DFT results

Bi5 La1 O9 (Cm), holes in the valence band by r2SCAN + spin-orbit coupling (remark: The undoped crystal's own electrons and holes change the coefficient by 10 μV/K or more up to 10¹⁸ per cm³ at 900 K, and the second set's often at heavier doping and lower temperature too. Those values hang on the gap, and on giving electrons and holes the same relaxation time. r2SCAN usually makes a gap too narrow. HSE06 gives these bands a gap of 2.06 eV) => thermopower at room temperature for a doping level of 1e+18 cm⁻³ 704 μV K⁻¹, thermopower at room temperature for a doping level of 1e+19 cm⁻³ 505 μV K⁻¹, thermopower at room temperature for a doping level of 1e+20 cm⁻³ 305 μV K⁻¹, thermopower at room temperature for a doping level of 1e+21 cm⁻³ 90 μV K⁻¹
Ba3 O20 Si4 Te1 Zn6 (C2/m), conduction-band electrons by HSE06 + spin-orbit coupling => thermopower at room temperature for a doping level of 1e+18 cm⁻³ -386 μV K⁻¹, thermopower at room temperature for a doping level of 1e+19 cm⁻³ -197 μV K⁻¹, thermopower at room temperature for a doping level of 1e+20 cm⁻³ -61 μV K⁻¹
Ag1 F5 Ti1 (Immm), conduction-band electrons by HSE06 + spin-orbit coupling => thermopower at room temperature for a doping level of 1e+18 cm⁻³ -709 μV K⁻¹, thermopower at room temperature for a doping level of 1e+19 cm⁻³ -511 μV K⁻¹, thermopower at room temperature for a doping level of 1e+20 cm⁻³ -313 μV K⁻¹, thermopower at room temperature for a doping level of 1e+21 cm⁻³ -122 μV K⁻¹
Mg1 P4 (P2₁/c), holes in the valence band by HSE06 + spin-orbit coupling => thermopower at room temperature for a doping level of 1e+18 cm⁻³ 441 μV K⁻¹, thermopower at room temperature for a doping level of 1e+19 cm⁻³ 258 μV K⁻¹, thermopower at room temperature for a doping level of 1e+20 cm⁻³ 151 μV K⁻¹, thermopower at room temperature for a doping level of 1e+21 cm⁻³ 54 μV K⁻¹
Cd1 Ga4 S1 Sb4 (R3m), conduction-band electrons by r2SCAN + spin-orbit coupling (remark: The undoped crystal's own electrons and holes change the coefficient by 10 μV/K or more up to 10¹⁸ per cm³ at 600 K and up to 10¹⁹ at 900 K, and the second set's often at heavier doping and lower temperature too. Those values hang on the gap, and on giving electrons and holes the same relaxation time. r2SCAN usually makes a gap too narrow. HSE06 gives these bands a gap of 0.55 eV) => thermopower at room temperature for a doping level of 1e+18 cm⁻³ -143 μV K⁻¹, thermopower at room temperature for a doping level of 1e+19 cm⁻³ -60 μV K⁻¹, thermopower at room temperature for a doping level of 1e+20 cm⁻³ -50 μV K⁻¹
Al2 Ga1 O12 P3 (C2), holes in the valence band by r2SCAN + spin-orbit coupling (remark: The holes are so heavy that they may hop rather than move in bands, which the calculation assumes) => thermopower at room temperature for a doping level of 1e+18 cm⁻³ 786 μV K⁻¹, thermopower at room temperature for a doping level of 1e+19 cm⁻³ 587 μV K⁻¹, thermopower at room temperature for a doping level of 1e+20 cm⁻³ 389 μV K⁻¹, thermopower at room temperature for a doping level of 1e+21 cm⁻³ 189 μV K⁻¹
weberite-type Ag₂ZnAlF₇, holes in the valence band by HSE06 + spin-orbit coupling (remark: The holes are so heavy that they may hop rather than move in bands, which the calculation assumes) => thermopower at room temperature for a doping level of 1e+18 cm⁻³ 803 μV K⁻¹, thermopower at room temperature for a doping level of 1e+19 cm⁻³ 604 μV K⁻¹, thermopower at room temperature for a doping level of 1e+20 cm⁻³ 406 μV K⁻¹, thermopower at room temperature for a doping level of 1e+21 cm⁻³ 208 μV K⁻¹
Hf1 Ru2 Si1 (Fm3̄m), holes in the valence band by HSE06 + spin-orbit coupling => thermopower at room temperature for a doping level of 1e+18 cm⁻³ 338 μV K⁻¹, thermopower at room temperature for a doping level of 1e+19 cm⁻³ 162 μV K⁻¹, thermopower at room temperature for a doping level of 1e+20 cm⁻³ 57 μV K⁻¹
As3 In1 Zn4 (R3̄m), conduction-band electrons by HSE06 + spin-orbit coupling => thermopower at room temperature for a doping level of 1e+18 cm⁻³ -6 μV K⁻¹, thermopower at room temperature for a doping level of 1e+20 cm⁻³ -7 μV K⁻¹, thermopower at room temperature for a doping level of 1e+21 cm⁻³ -12 μV K⁻¹
LiAsF6·3H2O (P63mc), electrons by r2SCAN + spin-orbit coupling => thermopower at room temperature for a doping level of 1e+18 cm⁻³ -490 μV K⁻¹, thermopower at room temperature for a doping level of 1e+19 cm⁻³ -295 μV K⁻¹, thermopower at room temperature for a doping level of 1e+20 cm⁻³ -122 μV K⁻¹, thermopower at room temperature for a doping level of 1e+21 cm⁻³ -29 μV K⁻¹
LiScGeO4 (Pnma), holes by HSE06 + spin-orbit coupling => thermopower at room temperature for a doping level of 1e+18 cm⁻³ 682 μV K⁻¹, thermopower at room temperature for a doping level of 1e+19 cm⁻³ 484 μV K⁻¹, thermopower at room temperature for a doping level of 1e+20 cm⁻³ 289 μV K⁻¹, thermopower at room temperature for a doping level of 1e+21 cm⁻³ 120 μV K⁻¹
B1 ScN, holes in the valence band by r2SCAN + spin-orbit coupling (remark: The undoped crystal's own electrons and holes change the coefficient by 10 μV/K or more up to 10¹⁹ per cm³ at 600 K and up to 10²⁰ at 900 K, and the second set's often at heavier doping and lower temperature too. Those values, of which some even have their sign reversed, hang on the gap, and on giving electrons and holes the same relaxation time. r2SCAN usually makes a gap too narrow. HSE06 gives these bands a gap of 0.91 eV) => thermopower at room temperature for a doping level of 1e+18 cm⁻³ 484 μV K⁻¹, thermopower at room temperature for a doping level of 1e+19 cm⁻³ 294 μV K⁻¹, thermopower at room temperature for a doping level of 1e+20 cm⁻³ 124 μV K⁻¹, thermopower at room temperature for a doping level of 1e+21 cm⁻³ 33 μV K⁻¹
Au3 P11 (Cm), conduction-band electrons by HSE06 + spin-orbit coupling => thermopower at room temperature for a doping level of 1e+18 cm⁻³ -520 μV K⁻¹, thermopower at room temperature for a doping level of 1e+19 cm⁻³ -325 μV K⁻¹, thermopower at room temperature for a doping level of 1e+20 cm⁻³ -151 μV K⁻¹, thermopower at room temperature for a doping level of 1e+21 cm⁻³ -40 μV K⁻¹
Lu1 O3 Sc1 (Pnma), conduction-band electrons by r2SCAN + spin-orbit coupling => thermopower at room temperature for a doping level of 1e+18 cm⁻³ -714 μV K⁻¹, thermopower at room temperature for a doping level of 1e+19 cm⁻³ -516 μV K⁻¹, thermopower at room temperature for a doping level of 1e+20 cm⁻³ -323 μV K⁻¹, thermopower at room temperature for a doping level of 1e+21 cm⁻³ -161 μV K⁻¹
orthorhombic OsB2 (Pmmn), electrons by HSE06 + spin-orbit coupling => thermopower at room temperature for a doping level of 1e+18 cm⁻³ 0 μV K⁻¹, thermopower at room temperature for a doping level of 1e+19 cm⁻³ 0 μV K⁻¹, thermopower at room temperature for a doping level of 1e+20 cm⁻³ 0 μV K⁻¹, thermopower at room temperature for a doping level of 1e+21 cm⁻³ -1 μV K⁻¹
wurtzite SiC, conduction-band electrons by r2SCAN + spin-orbit coupling => thermopower at room temperature for a doping level of 1e+18 cm⁻³ -423 μV K⁻¹, thermopower at room temperature for a doping level of 1e+19 cm⁻³ -230 μV K⁻¹, thermopower at room temperature for a doping level of 1e+20 cm⁻³ -78 μV K⁻¹
B1 K1 Li2 O3 (Pnma), conduction-band electrons by HSE06 + spin-orbit coupling => thermopower at room temperature for a doping level of 1e+18 cm⁻³ -423 μV K⁻¹, thermopower at room temperature for a doping level of 1e+19 cm⁻³ -231 μV K⁻¹, thermopower at room temperature for a doping level of 1e+20 cm⁻³ -78 μV K⁻¹